V6CN2 (space group P-31m) was studied in DFT-r2SCAN, where its resistivity from phonons at 300 K (in the basal plane) equals 34.98 μΩ cm, its resistivity from phonons at 300 K (along c) equals 25.36 μΩ cm, its electron-phonon coupling constant λ equals 0.404 and its electrons' mean free path at 300 K equals 4.420 nm.